First-principles data

We ran r²SCAN on GaZn₂Ca₂ (Immm) and found that its average Bader charge of Ca is 1.31 e, its average Bader charge of Zn is -0.79 e and its average Bader charge of Ga is -1.05 e.

We ran r2SCAN+rVV10 on Ag₄BrCl₂F (Pmn2₁) and found that its average Bader charge of Ag is 0.59 e, its average Bader charge of Br is -0.48 e, its average Bader charge of Cl is -0.56 e and its average Bader charge of F is -0.77 e.

We ran r2SCAN+rVV10 on Rb₃SbSe₄ (Pnma) and found that its average Bader charge of Rb is 0.81 e, its average Bader charge of Sb is 1.18 e and its average Bader charge of Se is -0.91 e.

When CrCaBa₂O₆ (Fm3̄m) is calculated with r²SCAN, the average Bader charge of Ba is 1.60 e, the average Bader charge of Ca is 1.55 e, the average Bader charge of Cr is 2.31 e and the average Bader charge of O is -1.18 e.

When Zr₂ThF₁₂ (C2/m) is calculated with r²SCAN, the average Bader charge of Th is 3.12 e, the average Bader charge of Zr is 2.93 e and the average Bader charge of F is -0.75 e.

When In₃Cu₂Ca (P6/mmm) is calculated with r²SCAN, the average Bader charge of Ca is 1.41 e, the average Bader charge of Cu is -0.39 e and the average Bader charge of In is -0.21 e.

When Zn₈PdY₃ (R3m) is calculated with r²SCAN, the average Bader charge of Y is 1.52 e, the average Bader charge of Pd is -0.75 e and the average Bader charge of Zn is -0.48 e.

When C₁₀H₁₀Cl₂N₂O₄ (P2₁/c) is calculated with r2SCAN+rVV10, the average Bader charge of C is 0.53 e, the average Bader charge of H is 0.29 e, the average Bader charge of O is -1.25 e, the average Bader charge of N is -1.32 e and the average Bader charge of Cl is -0.25 e.

When CeRbCl₄ (Pnma) is calculated with r2SCAN+U, the average Bader charge of Rb is 0.87 e, the average Bader charge of Ce is 2.14 e and the average Bader charge of Cl is -0.75 e.

We ran r²SCAN on Zn₇Mg₁₂Ba₂ (P6̄) and found that its average Bader charge of Ba is 1.12 e, its average Bader charge of Mg is 1.29 e and its average Bader charge of Zn is -2.54 e.

We ran r2SCAN+rVV10 on Ba11Cd8Bi14 (C2/m) and found that its average Bader charge of Ba is 1.28 e, its average Bader charge of Cd is 0.08 e and its average Bader charge of Bi is -1.05 e.

When RbY(TeO3)2 (Pnma) is calculated with r²SCAN, the average Bader charge of Rb is 0.87 e, the average Bader charge of Y is 2.32 e, the average Bader charge of Te is 2.28 e and the average Bader charge of O is -1.29 e.